Simulation summary

1. AuBi [Pmma]: rev-vdW-DF2 unit cell volume 199.2 Å³, number of atoms in the cell 8, volume per atom 24.90 Å³
2. Cu3Te [Pm-3m]: HISS+SOC unit cell volume (Z = 1) 61.45 Å³